Simulation summary

Crystal	Space group	System	Theory	Result
Hf2V3Ir	R-3m	-	r2SCAN	average Bader volume of Hf 14.9 Å^3; average Bader volume of V 13.9 Å^3; average Bader volume of Ir 25.4 Å^3
Co5Ni4	I4/mmm	-	r2SCAN	unscreened Drude ħω_p 6.50 eV; first (lowest) plasmon energy 12.10 eV; −Re(ε)/Im(ε) at a wavelength of 633 nm 0.49; fraction of incident sunlight absorbed by an opaque specimen 28 %; visible light transmittance of a 10 nm film 20 %; width of the hyperbolic frequency range 0.00 eV
C16H8S4Se4	P-1	-	r2SCAN with spin–orbit coupling	band gap E<sub>g</sub> including spin-orbit coupling (r2SCAN) 2.71 eV
MnRuRhSi	F-43m	-	r2SCAN	cell volume per atom 13 Å³/atom
rhombohedral ZnInGaO<sub>4</sub> (zinc indium gallium oxide)	R3m	neutral vacant Zn site, zinc-rich environment	r2SCAN	defect formation energy without geometry optimisation 7.20 eV; net magnetic moment change Δμ 2 μ_B
tetragonal intermetallic V<sub>5</sub>Ru<sub>4</sub>Pt	P4/mmm	-	r2SCAN	g(E<sub>F</sub>) 0.86 per eV per atom
orthorhombic intermetallic ScNiGa<sub>2</sub>	Cmcm	-	r2SCAN	average frequency weighted by the Sc partial VDOS 195 cm^-1; average frequency weighted by the Ni partial VDOS 188 cm^-1; average frequency weighted by the Ga partial VDOS 165 cm^-1
orthorhombic intermetallic LuMg<sub>5</sub>Pd<sub>3</sub>Zn<sub>3</sub>	Imm2	-	WC	calculated electronic band gap 0.0 eV